Y2GaTe(001) slab [Cmcm], d_slab = 8.2 Å by r²SCAN -> density of electronic states g(E) within roughly 0.2 eV on either side of the Fermi level 0.770 states/eV per atom
ω-titanium, +1.2% axial strain in the [1-100] direction by GGA-PBEsol (remark: doubtful: the average over energy may be far from the value at the Fermi level itself, and can even change the other way) -> density of electronic states g(E) within roughly 0.2 eV on either side of the Fermi level 0.996 states/eV per atom
Ti2VSi3 [Amm2], +1.6% biaxial strain in the (100) plane by r²SCAN -> density of electronic states g(E) within roughly 0.2 eV on either side of the Fermi level 0.598 states/eV per atom, strain energy 4.159 meV atom⁻¹, average in-plane stress (σ_xx + σ_yy)/2 (tensile > 0) 2.842 GPa
YLaAl4 [F-43m] by AM05+U -> density of electronic states g(E) within roughly 0.2 eV on either side of the Fermi level 0.705 states/eV per atom
Cu2BSe3(100) slab [Cmc2_1], d_slab = 5.5 Å by GGA-PBEsol -> density of electronic states g(E) within roughly 0.2 eV on either side of the Fermi level 0.677 states/eV per atom
In3Al2As5 [C2/m] by GGA-PBEsol -> density of electronic states g(E) within roughly 0.2 eV on either side of the Fermi level 0.479 states/eV per atom
Sr2Ag [I4/mmm] by BLYP (remark: doubtful) -> density of electronic states g(E) within roughly 0.2 eV on either side of the Fermi level 0.876 states/eV per atom
VAgZn2 [P4/mmm] by HSE -> density of electronic states g(E) within roughly 0.2 eV on either side of the Fermi level 0.381 states/eV per atom, mean carrier speed at the Fermi energy 5.607 10⁵ m/s
TaRuNiCu [Pmmm] by LDA (VWN) -> density of electronic states g(E) within roughly 0.2 eV on either side of the Fermi level 0.231 states/eV per atom
CoPt3 [Pm-3m], (111) surface, 6.6 Å film by optB88-vdW -> density of electronic states g(E) within roughly 0.2 eV on either side of the Fermi level 1.628 states/eV per atom, spin polarisation near the Fermi level -50.67 %, maximum local spin moment 2.034 Bohr magnetons
InAl2AsBi2 [P3m1], at the lattice parameters of InAl2AsSb2 by MS2 -> density of electronic states g(E) within roughly 0.2 eV on either side of the Fermi level 0.055 states/eV per atom
Cu3In2 [P-3m1], on the lattice of Ag3In2 by WC -> density of electronic states g(E) within roughly 0.2 eV on either side of the Fermi level 0.311 states/eV per atom